DFT results

According to HSE06, orthorhombic SrLa2O4 in Pnma, #62 has a unit-cell volume of 469.0 Å³, a number of formula units Z of 4 and a volume per atom of 16.75 Å³.
At the r2SCAN level, orthorhombic Cu8O11 in Fdd2, #43 shows a unit cell volume (Z = 8) of 1511 Å³.
According to rSCAN, tetragonal BaTiO3 in P4mm, #99 has a unit cell volume of 65.15 Å³ and a number of formula units Z of 1.
At the LDA level, cubic HfAgCu4 in F-43m, #216 shows a unit cell volume of 311.8 Å³ and a number of formula units Z of 4.
At the r2SCAN level, orthorhombic TiMn2Fe4Al4Si2 in Immm, #71 shows a cell volume V (26 atoms) of 339.0 Å³.
At the r2SCAN level, monoclinic Fe2S3N in Pm, #6 shows a cell volume of 72.63 Å³ and a number of atoms in the cell of 6.
At the HSE06 level, rhombohedral CsGeBr3 in R3m, #160 shows a cell volume (hexagonal axes, Z = 3) of 568.8 Å³ and a volume per atom of 37.92 Å³.
According to r2SCAN, monoclinic AlVO4 in C2/m, #12 has a unit cell volume (24 atoms) of 254.4 Å³.
At the PBE level, trigonal InTaF6 in P-31c, #163 shows a unit-cell volume of 418.2 Å³ and a number of formula units Z of 2.
According to PBEsol, zinc-blende SiGe has a volume of the conventional unit cell of 169.7 Å³, a number of atoms in the cell of 8 and a volume per atom of 21.21 Å³.
According to GFN1-xTB (tight binding), orthorhombic Ga3P2As in Imm2, #44 has a unit-cell volume of 275.1 Å³ and a number of atoms in the cell of 12.
At the PBE+U level, cubic TlMnCl3 shows a unit-cell volume (5 atoms) of 133.0 Å³.